Simulation summary

Crystal & Symmetry & Method & Bulk modulus [GPa] & measured \\
\hline
monoclinic SrY₅Te₆ & C2/m, no. 12 & r²SCAN+rVV10 & 62 & - \\
orthorhombic BAl₄As₄Sb & Imm2, no. 44 & PET-OMAD-S (machine-learned potential) & 70 & - \\
trigonal InSnSb & P3m1, no. 156 & SevenNet-0 (machine-learned potential) & 24 & - \\
trigonal In₂Al₄P₅As & P3m1, no. 156 & SevenNet-0 (machine-learned potential) & 71 & - \\
monoclinic Cs₂Cu₂SnSe₂S₂ & C2/c, no. 15 & r²SCAN+rVV10 & 18 & - \\
trigonal AlGa₃N₂Sb₂ & P3m1, no. 156 & MACE-MPA-0 (machine-learned potential) & 55 & - \\
Ca8(OH)14Te·H2O & P1 & r²SCAN+rVV10 & 24 & - \\
tetragonal NaGaTe₂ & I4/mcm, no. 140 & r²SCAN+rVV10 & 27 & - \\
hexagonal Sc₃PtGa₂Al₃ & P6̄2m, no. 189 & DFT-r2SCAN & 110 & - \\
tetragonal Cr₂Pd₉Te & P4/mmm, no. 123 & DFT-r2SCAN & 159 & - \\
triclinic C₆H₄O₄N₂·H₂O & P1̄, no. 2 & r²SCAN+rVV10 & 26 & - \\
tetragonal Ba₄Sr₅Ir & I4/mmm, no. 139 & DFT-r2SCAN & 11 & - \\
Zr4NbC4 & I4/m & DFT-HSE06 & 205 & - \\
orthorhombic Li₂ZnSiO₄ & Pmn2₁, no. 31 & DFT-r2SCAN & 103 & - \\
triclinic VCr₃Se₅S & P1, no. 1 & MACE-MPA-0 (machine-learned potential) & 56 & - \\
hexagonal Ti₆FeSi₂ & P6̄2m, no. 189 & DFT-r2SCAN & 146 & - \\
cubic CoP₃ & Im3̄, no. 204 & DFT-r2SCAN & 156 & bulk modulus 152 GPa (skutterudite) \\
orthorhombic Zn₃STe₂ & Imm2, no. 44 & Stillinger-Weber (force field) & 84 & - \\
tetragonal MgFeRh₄Ga₂ & P4/mmm, no. 123 & DFT-r2SCAN & 195 & - \\
HfN & P63/mmc & DFT-r2SCAN & 273 & HfN (rock salt, Fm-3m): bulk modulus 306 GPa (from single-crystal elastic constants) \\
monoclinic Y₃MnTe & P2₁/m, no. 11 & r²SCAN+rVV10 & 57 & - \\
HfNb2Mo & Immm & DFT-r2SCAN & 167 & - \\
trigonal Pt₈Te & P3̄m1, no. 164 & r²SCAN+rVV10 & 84 & - \\
monoclinic Mg₂Ti₃O₈ & C2/m, no. 12 & DFT-r2SCAN & 156 & - \\